DFT results

Q: What does HSE06 give for BaCaHg2F8 [I-4m2]?
A: The computed VBM–CBM gap is 4.3 eV.

Task: estimate the rMS-RPBEl result for TiMo6Ga [Amm2, no. 38] (remark: doubtful: it includes the strain energy of another functional's geometry).
Answer: formation energy -0.1 eV/atom